Computed values

Within HISS, Fe3MnB2 (space group Fmm2) is found to have a conventional cell volume of 239.4 Å³ and a number of formula units Z of 4.
CsRb2YI6 (space group R3) was studied in SOGGA, where its unit cell volume (hexagonal axes, Z = 3) equals 1550 Å³ and its volume per atom equals 51.67 Å³.
Mo4TiSe8Te2 (space group P3m1) was studied in r2SCAN+rVV10, where its volume of the unit cell equals 326.7 Å³ and its number of atoms in the cell equals 15.
Within MACE-MPA-0 (machine-learned potential), HfZrCGe (space group P-6m2) is found to have a unit-cell volume of 129.8 Å³ and a number of atoms in the cell of 8.
Y4SeS2 (space group R-3m) was studied in r2SCAN meta-GGA, where its cell volume V (hexagonal axes) equals 508.6 Å³, its number of atoms in the cell equals 21 and its volume per atom equals 24.22 Å³.
Within PET-OMat-S (machine-learned potential), CaCuAsN (space group P4/nmm) is found to have a unit cell volume of 129.1 Å³ and a number of formula units Z of 2.
LaHgO2Cl (space group P21/m) was studied in r2SCAN meta-GGA, where its conventional cell volume (Z = 2) equals 195.6 Å³.
FeCd15Al4 (space group R3) was studied in DFT (PBE), where its volume of the conventional unit cell (hexagonal axes) equals 1275 Å³ and its number of formula units Z equals 3.
Within PBEsol+D3(BJ), PbGeO4 (space group Pnc2) is found to have a unit-cell volume (12 atoms) of 134.9 Å³.
Y3Nb2Si3 (space group P63/mcm) was studied in r2SCAN meta-GGA, where its cell volume (Z = 2) equals 325.9 Å³ and its volume per atom equals 20.37 Å³.
Within r2SCAN+U+rVV10, Cs2Y2Ti3O10 (space group C2/c) is found to have a unit cell volume (Z = 4) of 950.0 Å³.
CuCdGaS3 (space group Cm) was studied in DFT (PBEsol), where its unit cell volume equals 485.5 Å³ and its number of atoms in the cell equals 24.